r2SCAN+rVV10 run on triclinic OsC3O3I3 [P-1, triclinic] finished: calculated density = 4.50 g/cc, ΔE vs. competing phases = 55 meV atom⁻¹, cohesive energy of the solid = 5.03 eV per atom